Calculated properties

Within PBEsol+DMFT at 600 K, tetragonal Cr$_{2}$Th$_{3}$N$_{6}$ (chromium thorium nitride) (I4/mmm, No. 139) (double counting: following, bands: pbesol, kelvin: 600) is found to have a magnetic ions' share of the states at the poorer edge of the gap by DMFT, taken as 0 if there is no gap or a wide band sets it of 0.00 %.

Pd4PtCu7 (P-3m1) was studied in r2SCAN meta-GGA, where its states at Fermi level with spin-orbit coupling equals 0.42 per eV per atom.

NaV3(SO4)2(OH)6 (R-3m) was studied in r2SCAN+U shifted to the HSE06 gap, where its refractive index at long wavelengths equals 1.72, its electronic permittivity equals 2.96, its refractive index at 589 nm equals 1.75, its birefringence at long wavelengths equals 0.088, its birefringence at 589 nm equals 0.111 and its Abbe number equals 24.

Within r2SCAN meta-GGA, rhombohedral MgScSe$_{2}$ (magnesium scandium selenide) (R$\bar{3}$m, No. 166) is found to have an interband ε2 (3 eV) of 1.3 and an interband ε2 (5 eV) of 8.9.

Heusler GaMnRu$_{2}$ (double counting: fixed, kelvin: 600) was studied in PBEsol+DMFT at 600 K with a fixed double counting, where its magnetic ions' share of the states at the poorer edge of the gap by DMFT, taken as 0 if there is no gap or a wide band sets it equals 0.00 %.

Fm-3m NaBr(100) on C2/c Li3TaO4(001) was studied in r2SCAN+rVV10 with HSE06 band edges, where its valence offset (film less substrate) equals 0.983 eV and its conduction offset (film less substrate) equals 0.163 eV.

FeNi (C2/m) was studied in r2SCAN meta-GGA, where its colour CIELAB (L*) equals 82, its colour CIELAB (a*) equals 0.00, its colour CIELAB (b*) equals 2 and its colour CIELAB (C*) equals 2.

TiTaFe2 (Fm-3m) was studied in r2SCAN with spin–orbit coupling, where its orbital moments (spins along a, Ti) equals -0.035 μB, its orbital moments (spins along a, Ta) equals -0.007 μB and its orbital moments (spins along a, Fe) equals 0.029 μB.